First-principles data

U3F12·H2O [Cm] by r2SCAN+U → distance to the next valence band of its spin 0.00 eV, distance to the valence top of the other spin 2.09 eV
BiAlS2 [C2/c] by r²SCAN → elastic constant (C44) 39.3 GPa, elastic constant (C55) 11.7 GPa, elastic constant (C66) 8.9 GPa, elastic constant (C15) 24.4 GPa, elastic constant (C25) -8.1 GPa, elastic constant (C35) -8.4 GPa
Sm3WO6(BO3) [P6_3] by r²SCAN → strongest Raman line 832 cm-1, strongest Raman line percent of area 21, strongest Raman line efficiency 110 ×10⁻⁹ per cm per sr, total Raman efficiency 540 ×10⁻⁹ per cm per sr, mean electronic permittivity 4.15
La2OsAgC [P4/mmm], Mössbauer signal from 189Os nuclei by r²SCAN → isomer shift against a source of ¹⁸⁹Ir (Os) -1.23 mm/s
La3Rh2Zn4 [C2/m] by r²SCAN → resistivity times mean free path along worst axis 21.9 ×10⁻¹⁶ Ω m²
Po2Se3S [C2/m] by r2SCAN+rVV10 → electrons per atom (filled shells, Po 6p) 3.0, electrons per atom (filled shells, Se 4p) 4.5, band centre from the valence band top (filled shells, Se 4p) -1.95 eV, electrons per atom (filled shells, S 3p) 4.6, band centre from the valence band top (filled shells, S 3p) -2.14 eV
amorphous La-Hf-Zr-Si-O-N (cation ratio La:Hf:Zr:Si = 57:22:16:5, N/(N+O) = 0.16) by r2SCAN with HSE06's shift (remark: a learned potential made the glass) → calculated Tauc gap 3.765 eV, refractive index at 633 nm 2.157
Cu2InGaTe4 [I-4], holes by HSE06 + SOC → Seebeck coefficient at 300 K (doping 1e+18 per cm³) 427 μV/K, Seebeck coefficient at 300 K (doping 1e+19 per cm³) 238 μV/K, Seebeck coefficient at 300 K (doping 1e+20 per cm³) 88 μV/K, Seebeck coefficient at 300 K (doping 1e+21 per cm³) 28 μV/K
monolayer ZrSe3 on Bi(0001) by r2SCAN+rVV10 with HSE06 band edges (remark: the sheet didn't stay whole; this method failed a lab check: a barrier's change between two contacts, against spectra) → electron barrier 0.872 eV, hole barrier 0.352 eV
LaRhPdAu [Pmmm] by r²SCAN → formation energy -0.68 eV per atom
Rb2FeBr4 [P-1] by r2SCAN+U+rVV10 → formation energy -1.51 eV per atom
τ-Co21Al2B6 by r²SCAN → nearest neighbours (Co–B) 2.05 Å, nearest neighbours (Co–Co) 2.32 Å, nearest neighbours (Co–Al) 2.38 Å
Ca3MgCu3 [Cmcm] by r²SCAN → permittivity at 633 nm (ε1) -13, permittivity at 633 nm (ε2) 8.2
BaSr3Ag2 [C2/m] by r²SCAN → electrons per atom (filled shells, Ba 5p) 6.0, band centre from the Fermi level (filled shells, Ba 5p) -14.50 eV, electrons per atom (filled shells, Ag 4d) 9.9, band centre from the Fermi level (filled shells, Ag 4d) -5.06 eV
SrAl2H2 [P-3m1], electrons by r2SCAN + SOC (remark: The undoped crystal's own electrons and holes change the coefficient by 10 μV/K or more up to 10²⁰ per cm³ at 300 K, up to 10²⁰ at 600 K and up to 10²¹ at 900 K, and the second set's often at heavier doping and lower temperature too. Those values hang on the overlap, and on giving electrons and holes the same relaxation time. r2SCAN can close a real gap. HSE06 gives these bands no gap) → Seebeck coefficient at 900 K (doping 1e+18 per cm³) -32 μV/K, Seebeck coefficient at 900 K (doping 1e+19 per cm³) -33 μV/K, Seebeck coefficient at 900 K (doping 1e+20 per cm³) -42 μV/K, Seebeck coefficient at 900 K (doping 1e+21 per cm³) -57 μV/K
MnAl2SeS3 [P1], at 600 K by r²SCAN → frequency below which heat is carried (50%) 45 cm-1, frequency below which heat is carried (90%) 92 cm-1
ScHf2Ru3 [P4/mmm] by r²SCAN → bulk modulus 190 GPa
YInGa2S6 [C2/c] by r²SCAN → electron density of states mass 0.31 m_e, effective density of conduction states at 300 K 4.3e+18 per cm³, distance to the next conduction band 0.49 eV, hole mass 1.6 m_e, hole density of states mass 2.9 m_e, effective density of valence states at 300 K 1.2e+20 per cm³
TaCuNiPd [Pmm2], 2 + 2 superlattice by r²SCAN → mean distance from Cu to its 12 nearest neighbours 2.686 Å
Y3CoIn3Ge2 [P-62m] by r²SCAN → elastic constant (C11) 146 GPa, elastic constant (C12) 46.0 GPa, elastic constant (C13) 49.2 GPa, elastic constant (C33) 152 GPa, elastic constant (C44) 71.9 GPa
Ba2Ga4Te3Se5 [Pm] by BEEF-vdW → electron effective mass 0.36 electron masses
Ga2SnI6 [R3], nanosheet, 1 layer by rVV10 → cleavage energy 0.25 J/m²
Ca2ZrPd9 [P4/mmm] by r²SCAN → mean Bader charge (Ca) 1.33 e, mean Bader charge (Zr) 1.83 e, mean Bader charge (Pd) -0.50 e
MgCo3P2 [C2/m] by r²SCAN → mean Bader basin volume (Mg) 5.4 Å³, mean Bader basin volume (Co) 11.5 Å³, mean Bader basin volume (P) 16.0 Å³
Ba2Y2AgAuSe2Te4 [Amm2] by SevenNet-0 (machine-learned potential) → formation energy -1.38 eV per atom
potassium hexaiodorhenate (K2ReI6) [P2_1/c] by r2SCAN+rVV10 → field gradient Vzz (K) -0.43 ×10²¹ V/m², field gradient's asymmetry (K) 1, quadrupole coupling size (K) 0.623 MHz, highest NQR line (K) 0.359 MHz, field gradient Vzz (Re) -1.44 ×10²¹ V/m², field gradient's asymmetry (Re) 0.44
Ca3Mg2Pd4 [C2/m] by r²SCAN → permittivity at 633 nm (ε1) -6.0, permittivity at 633 nm (ε2) 8.7
B2 MgHg by r²SCAN → magnetic moment 0.00 μB per atom
Tl6Se2S [C2/m] by HSE06+D3 → calculated band gap 0.61 eV
ZrNiPdGa [F-43m] by r²SCAN → plasma frequency 4.32 eV, rms Fermi velocity 3.87 ×10⁵ m/s, resistivity times mean free path 10.8 ×10⁻¹⁶ Ω m²
rubidium tetrafluoroborate (RbBF4) [Pnma], holes by HSE06 + SOC (remark: The holes are so heavy that they may hop rather than move in bands, which the calculation assumes) → Seebeck coefficient at 600 K (doping 1e+18 per cm³) 946 μV/K, Seebeck coefficient at 600 K (doping 1e+19 per cm³) 747 μV/K, Seebeck coefficient at 600 K (doping 1e+20 per cm³) 549 μV/K, Seebeck coefficient at 600 K (doping 1e+21 per cm³) 350 μV/K
Ga3AlP2As2 [Fmm2] by GFN1-xTB (tight binding) → volume 22.7 Å³ per atom